DFT results

Crystal & Symmetry & Method & d$_{max}$ from O to its first coordination shell [Å] \\
\hline
YInO$_{3}$ (yttrium indium oxide) & Pnma, #62 & DFT-r2SCAN & 2.313 \\